Formula; Symmetry; System; Functional; Remark; Result
CsRb2K3Cl6; C2/m, #12; -; r²SCAN+rVV10; -; "convex hull distance ΔE_hull 17 meV per atom; atomisation energy per atom 3.37 eV/atom; density 2.61 g/cc"
Zr2TiPtS8; P2/m; +1.2% uniaxial strain along [010]; PBEsol+DMFT; -; "largest screened d-shell local moment in the paramagnetic phase 0.034 μ_B; maximum short-time (τ = 0) d-shell moment 1.392 μ_B"
Zn2Ti3O8; P4332; O vacancy, site 24e at 0.11 0.14 0.39; HSE06; further charges may be stable; "transition level (+2/0) above E_v 3.59 eV; transition level (+2/0) below E_c 0.83 eV"
zinc thioindate; -; nanosheet; LDA; doubtful: the smearing may have much effect on the result; average in-plane Young's modulus Y_2D 89.61 N/m
NaNbO2; P63/mmc, #194; -; r²SCAN; without LO-TO splitting; ω_max(Γ) 698 cm^-1
B8P4Br6; P-1; -; HSE06; -; theoretical energy gap 4.18 eV
Sr4Th3PuN8; R-3m, #166; -; r²SCAN; -; "m_n* parallel to the (001) plane 7.5 mₑ; electron m* (∥ c) 11 mₑ"
C13H13ClN2O3; P21; -; HSE06; -; "theoretical E_g^dir 3.74 eV; theoretical E_g^SOC 3.65 eV"